Calculated properties

formula, space group, theory, remark, net moment per formula unit [μB]
FeGaO4Sr, #10, r2SCAN+U+rVV10, the magnetic order is undecided, 5.00
BaO4Tb2, #11, DFT-r2SCAN, 4f moments left out, 0.00
AcLi2Pt3, #191, DFT-r2SCAN, -, 0.00
As4Rh4Sm3, #71, DFT-r2SCAN, 4f moments left out, 0.00